Computed values

Cr4AlAgSe8 [F-43m, #216] by r2SCAN -> Cv (T = 50 K) 90 J/(mol K), Cv (T = 100 K) 206 J/(mol K), Cv (T = 200 K) 298 J/(mol K), Cv (T = 298 K) 325 J/(mol K), Cv (T = 600 K) 343 J/(mol K), Cv (T = 1000 K) 347 J/(mol K)
IrVZr [Amm2, #38] by r2SCAN -> E above hull 77 meV/atom, E_coh per atom 6.50 eV atom⁻¹, D(E_F) 0.59 per eV per atom, unrenormalized Sommerfeld coefficient γ_0 4.20 mJ/(mol K²), density ρ 11.18 g/cc, DFT+SOC formation energy -0.679 eV atom⁻¹
Bi2TmO4Cl [P4/mmm, #123] by r2SCAN -> Cv (T = 50 K) 47.2 J/(mol K), Cv (T = 100 K) 93.6 J/(mol K), Cv (T = 200 K) 145.6 J/(mol K), Cv (T = 298 K) 169.6 J/(mol K), Cv (T = 600 K) 190.4 J/(mol K), Cv (T = 1000 K) 196.0 J/(mol K)
Al5Ru3Co3Ge [Cmm2, #35] by PBEsol+DMFT -> Sommerfeld coefficient 12.12 mJ/(mol K²)
GaAl7O12 [R-3] by r2SCAN -> Cv (T = 50 K) 8 J/(mol K), Cv (T = 100 K) 60 J/(mol K), Cv (T = 200 K) 214 J/(mol K), Cv (T = 298 K) 320 J/(mol K), Cv (T = 600 K) 442 J/(mol K), Cv (T = 1000 K) 476 J/(mol K)
Zn6SrBa2 [P6/mmm, #191] by r2SCAN -> E above hull 23 meV/atom, E_coh per atom 1.84 eV atom⁻¹, D(E_F) 0.69 per eV per atom, unrenormalized Sommerfeld coefficient γ_0 14.76 mJ/(mol K²), density ρ 5.11 g/cc
Ti3Te2Se2 [C2/m, #12] by r2SCAN -> E above hull 0.0 meV/atom, E_coh per atom 4.50 eV atom⁻¹, D(E_F) 0.45 per eV per atom, unrenormalized Sommerfeld coefficient γ_0 7.42 mJ/(mol K²), density ρ 5.80 g/cc, DFT+SOC formation energy -1.113 eV atom⁻¹
NbSe [Pmc21, #26] by PET-MAD, harmonic, on a structure that the potential relaxed and DFT didn't -> edge ratio ν_high/ν_low of the lowest-lying vibrational band gap predicted by an ML potential (1 for a gapless spectrum) 1, vibrational zero-point energy calculated with a machine learning force field 31.8 meV/atom, harmonic lattice entropy at 298 K from ML force field phonons 64.8 J/(mol K)
amorphous Si87Zr13 oxide by r2SCAN+rVV10 (remark: a learned potential made the glass; the cells have voids) -> vibrational entropy at 300 K 1.82 k_B per atom, energy of zero-point motion 99.9 meV/atom
PdCr3B3 [Cmcm, #63] by r2SCAN -> E above hull 191 meV/atom, E_coh per atom 4.93 eV atom⁻¹, D(E_F) 0.35 per eV per atom, unrenormalized Sommerfeld coefficient γ_0 5.74 mJ/(mol K²), density ρ 6.96 g/cc
Cu14PtMn [Amm2, #38] by r2SCAN -> E above hull 48 meV/atom, E_coh per atom 4.01 eV atom⁻¹, D(E_F) 0.29 per eV per atom, unrenormalized Sommerfeld coefficient γ_0 10.7 mJ/(mol K²), density ρ 9.89 g/cc, DFT+SOC formation energy -0.045 eV atom⁻¹
Zn5Cu5Ba2 [Pmmm, #47] by r2SCAN -> E above hull 86 meV/atom, E_coh per atom 2.65 eV atom⁻¹, D(E_F) 0.47 per eV per atom, unrenormalized Sommerfeld coefficient γ_0 13.2 mJ/(mol K²), density ρ 6.98 g/cc